| crystal | space group | method | result |
|---|---|---|---|
| MoPt7 | I4/mmm | EAM (force field) | volume of the conventional unit cell 242.7 Å³; number of atoms in the cell 16; volume per atom 15.17 Å³ |
| Sr₃Pb | I-42m | r2SCAN+rVV10 | volume of the conventional unit cell (32 atoms) 1378 Å³ |
| Hf₇Ti₂Hg₆ | P-3c1 | DFT (r2SCAN) | volume of the conventional unit cell 643.8 Å³; number of atoms in the cell 30; volume per atom 21.46 Å³ |
| LaPdSe | P4/nmm | DFT (r2SCAN) | volume of the conventional unit cell (Z = 2) 147.1 Å³ |
| FePtP₆ | C2/m | BEEF-vdW | volume of the conventional unit cell (32 atoms) 503.7 Å³ |
| FrRbTiCl6 | F-43m | PET-MAD-S 1.6 (machine-learned potential) | volume of the conventional unit cell 1058 Å³; number of formula units Z 4 |
| Mg₂Si₂Sb₃P | C2 | DFT (r2SCAN) | volume of the conventional unit cell (16 atoms) 439.4 Å³ |
| Be₄MgSe₄Te | Imm2 | PET-OMat-S (machine-learned potential) | volume of the conventional unit cell (Z = 2) 402.8 Å³ |
| Cs₂MnCl₅Br | I4mm | MACE-MPA-0 (machine-learned potential) | volume of the conventional unit cell (18 atoms) 610.0 Å³ |
| Pd₂Si | I4/mmm | DFT (PBE) | volume of the conventional unit cell 94.48 Å³; number of formula units Z 2; volume per atom 15.75 Å³ |
| Al₂AsSb | R3m | PET-OMat-S (machine-learned potential) | volume of the conventional unit cell (hexagonal axes, 12 atoms) 321.8 Å³ |
| Al5Sb3Te3 | Pmm2 | r2SCAN+rVV10 | volume of the conventional unit cell 336.5 Å³; number of formula units Z 1; volume per atom 30.59 Å³ |
| rock-salt ZrN | Fm-3m | PET-OMAD-S (machine-learned potential) | volume of the conventional unit cell (Z = 4) 94.23 Å³ |
| ZrO2 | Pca21 | rigid-ion Morse (force field) | volume of the conventional unit cell 137.0 Å³; number of formula units Z 4 |
| Gd₃ScS | Pm-3m | DFT (PBEsol) | volume of the conventional unit cell 143.4 Å³; number of formula units Z 1; volume per atom 28.68 Å³ |
| rock salt CdS | Fm-3m | PBEsol+D3(BJ) | volume of the conventional unit cell (Z = 4) 151.6 Å³ |
| Zr₂Fe₂Cu | C2/c | HISS | volume of the conventional unit cell (20 atoms) 309.5 Å³; volume per atom 15.48 Å³ |
| SrSi₂ | P6₃mc | DFT (r2SCAN) | volume of the conventional unit cell 145.8 Å³; number of atoms in the cell 6 |
| MgPd₅Te | P4/mmm | DFT (r2SCAN) | volume of the conventional unit cell 118.8 Å³; number of formula units Z 1 |
| YSb | Immm | DFT (PBEsol) | volume of the conventional unit cell (4 atoms) 114.5 Å³ |
| TiMoS₄ | P-6m2 | PBE+D3(BJ) | volume of the conventional unit cell (Z = 1) 106.4 Å³ |
| ScH₂F | P4/mmm | DFT (PBE) | volume of the conventional unit cell (Z = 1) 61.42 Å³; volume per atom 15.35 Å³ |
| TbInTa₂O₈ | P2 | DFT (PBEsol) | volume of the conventional unit cell (12 atoms) 148.4 Å³ |
| NiCu2Al | P4/mmm | DFT (r2SCAN) | volume of the conventional unit cell 46.54 Å³; number of formula units Z 1 |